Simulation summary

compound, symmetry, method, result
Ag3AuS2, R32, r2SCAN, electronic permittivity 7.42; ionic permittivity 5.73; refractive index 2.72; birefringence 0.133; reflectance below the gap 0.214; electronic polarisability 23.2 Å³ per formula unit
RhSF, P3m1, HSE06, electronic permittivity 7.24; refractive index 2.69; birefringence 1.097; reflectance below the gap 0.210; electronic polarisability 7.22 Å³ per formula unit
Ni₃Mo₂O₈(SeO₃), P-1, HSE06, electronic permittivity 4.33; refractive index 2.08; birefringence 0.112; reflectance below the gap 0.123; electronic polarisability 25.2 Å³ per formula unit
SrMg2Ti2O7, Imm2, HSE06, electronic permittivity 4.24; refractive index 2.06; birefringence 0.104; reflectance below the gap 0.120; electronic polarisability 16.5 Å³ per formula unit